{"formula": "Mg2Ag8Ga", "sg": "C2/m", "xc": "r²SCAN", "quadrupole coupling size (Ga) [MHz]": 3.92, "highest NQR line (Ga) [MHz]": 2.08}
{"formula": "Ca2Au3Ga4Ge", "sg": "P-4m2", "xc": "r²SCAN", "quadrupole coupling size (Ge) [MHz]": 47.2, "highest NQR line (Ge) [MHz]": 7.86}